Simulation summary

ScCrO4 (space group C2221) by r2SCAN+U → magnetic polarization J 0.15 T